Simulation summary

Ag2F(10-10) on a HfTe2(0001) substrate was studied in r2SCAN+rVV10, where its work of separation equals 0.663 J/m², its shortest distance across equals 2.73 Å and its contact potential equals 0.211 eV.
Within r2SCAN+rVV10, a Rh(001)/ZrO2(111) (baddeleyite structure) stack (remark: this method failed a lab check: a work of adhesion's change between two substrates) is found to have a work of separation of 1.68 J/m², a work of adhesion (at most twice the metal's surface energy) of 1.68 J/m² and a contact angle of 117 degrees.
Mo2B(001) on an InGa3N4(010) [wurtzite (11-20)] substrate was studied in r2SCAN+rVV10 (remark: this method failed a lab check: work of separation), where its work of separation equals 3.61 J/m².
HfS2(0001) on a CdCN2(11-20) substrate was studied in r2SCAN+rVV10, where its work of separation equals 0.350 J/m², its shortest distance across equals 2.79 Å and its interface dipole equals 0.272 eV.
SiC2N4(110) on a Cu3TaSe4(110) substrate was studied in r2SCAN+rVV10, where its work of separation equals 0.197 J/m², its shortest distance across equals 1.91 Å and its interface dipole equals -0.165 eV.
Within r2SCAN+rVV10, Ag(111) on BaSO4(001) (baryte structure) (remark: this method failed a lab check: a work of adhesion's change between two substrates) is found to have a work of separation of 0.430 J/m², a work of adhesion (at most twice the metal's surface energy) of 0.426 J/m² and a contact angle of 131 degrees.
ZrTe3(001) on a SrMg2Sb2(0001) substrate was studied in r2SCAN+rVV10 (remark: this method failed a lab check: work of separation), where its work of separation equals 0.562 J/m².
Within r2SCAN+rVV10, Cs2SnCl6(111) on a GaSe(0001) (P63/mmc) substrate is found to have a work of separation of 0.22 J/m², a shortest distance across of 3.77 Å and an interface dipole of -0.09 eV.
Within r2SCAN+rVV10, P-62m Pd2Si(0001) on Pnma SrZnO2(001) (remark: this method failed a lab check: work of separation) is found to have a work of separation of 1.68 J/m².
R-3m RbLuO2(0001) on P63/mmc BN(0001) was studied in r2SCAN+rVV10, where its work of separation equals 0.20 J/m², its shortest distance across equals 3.54 Å and its interface dipole equals -0.06 eV.
Rb2PtC2(10-10) on a cubic CdS(110) substrate was studied in r2SCAN+rVV10, where its work of separation equals 0.24 J/m², its shortest distance across equals 3.21 Å and its interface dipole equals -2.11 eV.
WS2(0001) on a SrCu2O2(100) substrate was studied in r2SCAN+rVV10, where its work of separation equals 0.614 J/m², its shortest distance across equals 2.22 Å and its interface dipole equals 0.393 eV.
Within r2SCAN+rVV10, LaGaO3(110) on a CsICl2(01-12) substrate is found to have a work of separation of 0.385 J/m², a shortest distance across of 2.74 Å and an interface dipole of -0.211 eV.
SrZrN2(10-14) on an Y3TaO7(110) substrate was studied in r2SCAN+rVV10, where its work of separation equals 1.33 J/m² and its shortest distance across equals 2.23 Å.
Within r2SCAN+rVV10, 6H SiC(0001)B on a V2O5(001) substrate is found to have a work of separation of 1.33 J/m², a shortest distance across of 1.61 Å and an interface dipole of -2.19 eV.
TiN(001) on TiC(001) (rock salt structure) was studied in r2SCAN+rVV10, where its work of separation equals 1.41 J/m², its work of adhesion (at most twice the metal's surface energy) equals 1.41 J/m², its contact angle equals 102 degrees and its spacing equals 2.37 Å.
Within r2SCAN+rVV10, Fm-3m Cu(111) on Cmc21 Ag5SbS4(010) (remark: this method failed a lab check: work of separation) is found to have a work of separation of 1.55 J/m².
Within r2SCAN+rVV10, Rb3AuO(110) on a CuGaSe2(110) substrate is found to have a work of separation of 0.388 J/m² and a shortest distance across of 3.41 Å.
AgBr(100) on a La2O2S(0001) substrate, fit 3 was studied in r2SCAN+rVV10, where its work of separation equals 0.562 J/m², its shortest distance across equals 2.41 Å and its interface dipole equals 1.16 eV.
Within r2SCAN+rVV10, C2/c Cu6Sn5(001) on Pnma PtSi(011) is found to have a work of separation of 2.10 J/m², a shortest distance across of 2.38 Å and a contact potential of -0.534 eV.
Within r2SCAN+rVV10, tetragonal YSi2(001) on an As2Te3(100) substrate (remark: this method failed a lab check: work of separation) is found to have a work of separation of 0.45 J/m².
I4/mmm WSi2(110) on P21/m PbTi3O7(001) was studied in r2SCAN+rVV10 (remark: this method failed a lab check: work of separation), where its work of separation equals 1.44 J/m².
Mg2Sn(111) on a Pr2O2Te(101) substrate was studied in r2SCAN+rVV10, where its work of separation equals 1.07 J/m², its shortest distance across equals 1.93 Å and its interface dipole equals 1.72 eV.
Fe2B(101) on a MgSiN2(100) substrate was studied in r2SCAN+rVV10 (remark: this method failed a lab check: work of separation), where its work of separation equals 2.22 J/m².
Within r2SCAN+rVV10, P63/mmc C(0001) on Pm-3m Na3OCl(100) (remark: this method failed a lab check: work of separation) is found to have a work of separation of 0.263 J/m².
Sc2Te3(001) on a La2SiO5(10-1) substrate was studied in r2SCAN+rVV10, where its work of separation equals 1.00 J/m², its shortest distance across equals 2.01 Å and its interface dipole equals 1.32 eV.
Within r2SCAN+rVV10, P21/c MoO2(010) on I4/mcm CuAl2(110) is found to have a work of separation of 2.49 J/m², a shortest distance across of 1.81 Å and a contact potential of 1.63 eV.
hexagonal MoS2(0001) on a ZnTe(111)B substrate was studied in r2SCAN+rVV10, where its work of separation equals 0.153 J/m², its shortest distance across equals 2.43 Å and its interface dipole equals -0.898 eV.
Te2SO7(010) on a HfPdSn(100) substrate was studied in r2SCAN+rVV10, where its work of separation equals 0.75 J/m², its shortest distance across equals 2.02 Å and its interface dipole equals 1.84 eV.
Sb(0001) on CoSi(001) (FeSi structure) was studied in r2SCAN+rVV10, where its work of separation equals 1.11 J/m², its work of adhesion (at most twice the metal's surface energy) equals 0.60 J/m², its contact angle equals 0 degrees and its spacing equals 2.30 Å.
Fm-3m Au(111) on Cmcm MgTi2O5(001) was studied in r2SCAN+rVV10 (remark: this method failed a lab check: work of separation), where its work of separation equals 0.735 J/m².
Within r2SCAN+rVV10, ZnSnP2(100) on an InGaP2(001) [zincblende (100)] substrate, fit 2 is found to have a work of separation of 2.29 J/m², a shortest distance across of 2.35 Å and an interface dipole of -0.13 eV.